Calculated properties

We ran r2SCAN+rVV10 on C₃₀H₂₄N₁₀O₂ (space group P1̄) and found that its formation energy relative to the convex hull is 218 meV/atom, its E_coh per atom is 5.21 eV/atom and its volumetric mass density is 1.48 g/cm3.
We ran r2SCAN+U on FeTlF₃ (space group Cmmm) and found that its formation energy relative to the convex hull is 0.0 meV/atom, its volumetric mass density is 7.21 g/cm3 and its ΔHf (incl. SOC) is -2.275 eV/atom.